r2SCAN run on C2Hf3O (C2/m, no. 12) finished: mean atomic volume = 12.3 Å³/atom
r2SCAN run on magnesium tungsten oxide (P2/c, no. 13), (2 2 -1) surface plane, top layer 0.5 O (out of MgWO4), then MgWO3.5 (out of MgWO4) and MgWO4, from the bulk band edges finished: surface ionisation energy = 8.42 eV
r²SCAN+rVV10 run on (H3O)Cl·H2O (P2_1/c, no. 14) finished: bulk/shear modulus ratio = 2.36, longitudinal speed of sound = 4.49 km s⁻¹, v_t = 2.33 km s⁻¹, mean sound velocity v_m = 2.61 km s⁻¹, θ_D = 368 K, minimal lattice thermal conductivity (k_min) = 1.1 W/m-K
r2SCAN run on In/GaN(000-1) Schottky junction finished: interface energy = 0.99 J/m^2
PBEsol run on gadolinium orthoniobate (C2/c, no. 15) finished: high-frequency dielectric constant = 5.15, lattice contribution to the static dielectric constant = 16.7, refractive index = 2.27, birefringence = 0.132, optical reflectivity at photon energies below E_g = 0.151, electronic polarizability volume = 10.3 Å³ per formula unit
r2SCAN run on Al5Ga2 (R-3m, no. 166) finished: average net Bader charge per Ga atom = -0.43 e, average net Bader charge per Al atom = 0.17 e
r²SCAN shifted to the HSE06 gap run on CaF4RbTl (I4mm, no. 107) finished: RI (long-wavelength limit) = 1.60, high-frequency dielectric constant = 2.57, refractive index at 589 nm = 1.63, Δn (long-wavelength limit) = 0.001, birefringence at 589 nm = 0.003, Abbe number (ν_d) = 38
r2SCAN run on AgAl2Fe (P4/mmm, no. 123) (remark: The state that began with all its spins parallel has lost its moments, and lies 92 meV per spin above this order in r2SCAN, which is far less than parallel spins do in the model. So its spins don't follow the model, and none of these values can be relied on) finished: T_N = 654 K, T_MFA = 969 K, Weiss constant θ = -1210 K, spin wave (SW) bandwidth W_SW = 424 meV
r²SCAN + spin-orbit coupling run on CuNiRh2 (Pmm2, no. 25) finished: Ni orbital magnetic moment (spin quantization axis along b) = 0.055 μ_B, μ_orb of Ni (spins ∥ c) = 0.054 μ_B, μ_orb of Cu (spins ∥ c) = 0.004 μ_B
r²SCAN+U run on MnO8Si2Sr3 (P-3m1, no. 164) finished: electron effective mass = 0.45 mₑ
r2SCAN run on Pt6RhTi2 (C2/m, no. 12) finished: free-carrier plasma energy without interband screening = 3.66 eV, minimum unscreened plasma energy over polarizations = 3.23 eV, solar absorptance at zero transmittance = 35 %, visible light transmittance of a 10 nm film = 12 %, width of the hyperbolic region = 0.00 eV, interband ε_2 averaged over 800–2500 nm = 55
r2SCAN run on O3Sr4 (P-43m, no. 215), in the unit cell of Ba4O3 finished: average nearest-neighbour interatomic distance = 2.559 Å, ⟨d⟩ from the Sr site to its 3 NNs = 2.559 Å
r2SCAN run on Rh6TiW (P4/mmm, no. 123) finished: absorption cross section per unit volume of a small sphere in water from 400 to 700 nm = 5.5 μm²/μm³, absorption cross section per unit volume of a small sphere in water from 700 to 1350 nm = 2.3 μm²/μm³
HSE06 run on AgAlMg2Se4 (I-42m, no. 121), Li substituting for Mg (remark: further charges may be stable) finished: acceptor ionization energy (0/−) = 0.43 eV, (0/−) CTL below the CBM = 2.47 eV
HSE06 run on ZnTe1−xSex (x = 0.244) (F-43m, no. 216), chemically disordered alloy finished: calculated band-gap energy (incl. SOC) = 1.92 eV, calculated band gap bowing parameter = 1.10 eV
the study of a defect (r²SCAN+rVV10, against HSE06's band edges) run on Al2Nb3SeI13 (P1), interstitial H finished: energy of formation of the defect with the Fermi energy at the gap centre, in the growth limit that favours it = 1.06 eV
r²SCAN+rVV10 run on Cl4KSc (Pbcn, no. 60) finished: electron effective mass = 25.00 mₑ
r²SCAN+rVV10 run on AgCu2Se4Ta (P-42m, no. 111) finished: electric field gradient (EFG) V_zz at tantalum nuclei = 10.1 ×10²¹ V/m², EFG asymmetry (Ta) = 0.00, magnitude of e²qQ/h at the Ta site = 778 MHz, frequency of the uppermost Ta NQR line = 167 MHz, electric field gradient (EFG) V_zz at selenium nuclei = -6.52 ×10²¹ V/m², EFG asymmetry (Se) = 0.07
HSE06 run on β-cuprous mercuric iodide (I-42m, no. 121) finished: wavenumber of the lowest-lying optical phonon at the Brillouin zone centre (negative if imaginary) = 38.80 cm^-1
r²SCAN+rVV10 run on P-3m1 CaZn2P2(10-11) on Fm-3m Xe(111) finished: work of separation per unit area = 0.196 J/m^2, shortest distance across the interface = 3.59 Å, interfacial dipole = 0.383 eV
r2SCAN run on IrPrSi (P4/nmm, no. 129) (remark: doubtful: it relaxed to a cell whose proportions differ from the given one's by over 8%) finished: enthalpy of formation = -1.02 eV/atom
r2SCAN run on Ge2Hf5Sb2 (Cmce, no. 64) finished: magnitude of e²qQ/h at the Sb site = 89.5 MHz, frequency of the uppermost Sb NQR line = 26.0 MHz
r²SCAN+rVV10 with HSE06 band edges run on Ag(111) deposited on olivine-type BeAl2O4(100) finished: E_c − E_F at the interface = 5.40 eV
r²SCAN+rVV10 with HSE06 band edges run on hexagonal AlN(11-20)/monoclinic TaON(100) heterojunction finished: valence band lineup (AlN measured from TaON) = -0.909 eV, conduction band lineup (AlN measured from TaON) = 1.66 eV